crystal & space group & theory & result \\
\hline
FeMnO3 & P21/m & r2SCAN & volume of the conventional unit cell 102.7 Å³; number of formula units Z 2 \\
1T-HfSe2 & P-3m1 & PBE+D3(BJ) & unit cell volume (3 atoms) 72.85 Å³ \\
Nb$_5$Te$_4$ & #87 & r2SCAN & unit cell volume 399.6 Å³; number of atoms in the cell 18 \\
In$_3$PtBa & #107 & r2SCAN & volume of the conventional unit cell 269.3 Å³; number of atoms in the cell 10; volume per atom 26.93 Å³ \\
Heusler InNi$_2$Mg & - & r2SCAN & cell volume V (Z = 4) 229.0 Å³ \\
In2O3 & Pna21 & r2SCAN+rVV10 & unit cell volume 534.8 Å³; number of atoms in the cell 40 \\
GaZr2TaO8 & P-1 & r2SCAN & conventional cell volume 262.8 Å³; number of formula units Z 2 \\
uranyl metaborate & #15 & r2SCAN+rVV10 & cell volume V (36 atoms) 447.8 Å³ \\
zircon-type scandium orthoarsenate & #141 & r2SCAN & conventional cell volume (24 atoms) 279.4 Å³; volume per atom 11.64 Å³ \\
PtCs & #221 & PBE & cell volume V (2 atoms) 66.76 Å³; volume per atom 33.38 Å³ \\
RuAl2 & Cmcm & r2SCAN & unit cell volume (Z = 4) 164.8 Å³ \\
Fe8Co3Pd5 & Pm-3m & r2SCAN & cell volume V (16 atoms) 210.2 Å³ \\
Cu2FeBr4 & I-42m & r2SCAN & unit cell volume 359.2 Å³; number of atoms in the cell 14 \\
ordered Ga$_{0.5}$Al$_{0.5}$P & #160 & PBEsol & cell volume (hexagonal axes, 12 atoms) 243.6 Å³ \\
Ti$_3$CN$_2$ & #63 & GFN1-xTB (tight binding) & unit cell volume 226.4 Å³; number of atoms in the cell 24 \\
Sc2InAl2N5 & Imm2 & HSE06 & cell volume 207.2 Å³; number of atoms in the cell 20 \\